Computed values

When the bismuth gold telluride BiAuTe (space group No. 156) is calculated with r²SCAN+rVV10, the calculated SOC-corrected band gap is 0.00 eV.
We ran r²SCAN on HfCu4Au intermetallic (space group No. 216) and found that its calculated SOC-corrected band gap is 0.00 eV.